triclinic ordered CdS0.1Se0.5Te0.4 [P1, #1], As dopant on a Te site (AsTe) (site 1 of 4), 1-in-8 replacement; PBEsol (remark: doubtful: the moment doesn't fit the electron count, so bands are partly filled on this k-mesh); computed occupied-unoccupied gap 0.000 eV
monoclinic Zr2TiSnS8 [P2/m, #10]; r²SCAN+D3(BJ)-ATM+SOC; computed occupied-unoccupied gap 0.077 eV
triclinic Rh6Bi3Te8Se [P1, #1], far configuration; vdW-DF3-opt1; computed occupied-unoccupied gap 0.000 eV
trigonal B3Sb2As [P3m1, #156], C dopant on a Sb site (CSb) (site 1 of 2), 25% C doping; LDA; computed occupied-unoccupied gap 0.000 eV
cubic Cu2O [Pn-3m, #224], As dopant on a Cu site (AsCu), 1-in-16 replacement; SCAN+rVV10 (remark: doubtful: the moment doesn't fit the electron count, so bands are partly filled on this k-mesh); computed occupied-unoccupied gap 0.000 eV
monoclinic BaBiO3 [C2/m], W substituting for Bi (site 2 of 2), 1 in 6; optB86b-vdW (remark: doubtful: a missing or small moment may come from starting with too little spin, or none); computed occupied-unoccupied gap 0.000 eV
monoclinic ordered PbS0.75Te0.25 [Cm, #8], neutral H in an interstitial position (H_i), 32-atom supercell; LDA; computed occupied-unoccupied gap 0.000 eV
fergusonite GdNbO4, P dopant on an O site (PO) (3-fold site), 1-in-16 replacement; r²SCAN50; computed occupied-unoccupied gap 4.194 eV; largest local magnetic moment (spin contribution) 6.988 μ_B